Compound	Symmetry	System	Theory	Remark	Result
In2PuO6	P42/mnm	-	r2SCAN+U	-	theoretical minimum vertical gap between the valence and conduction bands 1.33 eV; theoretical band gap with SOC 0.96 eV
CaAlTaO5	C2/c	Li on Ca's site	r2SCAN with HSE06 band edges	-	N_unpaired (q = +2) 1; N_unpaired (q = +1) 0.00; N_unpaired (q = 0) 1; N_unpaired (q = -1) 0.00
Hf2ZrTiO8	P-42m	-	r2SCAN	doubtful	average electron effective mass 2.03 m_0
C15H10Te2	P-1	-	rVV10	-	formation energy 0.06 eV atom⁻¹
Cr3Sb	Pm-3n	-	r2SCAN	-	density ρ 6.73 g/cm^3; formation energy with respect to competing phases 225 meV atom⁻¹; E_coh per atom 3.10 eV atom⁻¹; DOS(EF) 0.26 per eV per atom
amorphous N-Si-H (40 at.% Si and 5 at.% H, balance N, 2.577 g/cm3)	-	-	r2SCAN+rVV10	a learned potential made the glass; the glass is under strong stress; this method failed its lab check; its conductivities tend to be low	diffuson thermal conductivity (Allen-Feldman) at room temperature 1.26 W/m-K; coefficient of thermal diffusivity at room temperature 0.662 mm²/s
La2InSbO7	Imma	-	r2SCAN	-	Sb rms displacement from equilibrium along a, ⟨u_a²⟩^(1/2), at 298 K 0.053 Å; RMS atomic displacement (Sb, b axis, 298 K) 0.053 Å; Sb c-axis RMS displacement at 298 K 0.054 Å; O rms displacement from equilibrium along a, ⟨u_a²⟩^(1/2), at 298 K 0.081 Å; RMS atomic displacement (O, b axis, 298 K) 0.078 Å; O c-axis RMS displacement at 298 K 0.079 Å
Ta3Mo4Cr	P4/mmm	-	r2SCAN	-	bare Drude plasma energy 6.91 eV; lowest of the three principal unscreened plasma energies 6.15 eV; lowest plasmon energy 11.79 eV; negative of the ratio of the real to the imaginary part of the permittivity at 633 nm 0.14; solar absorptance of an opaque sample 34 %; T_vis of a 10 nm film 17 %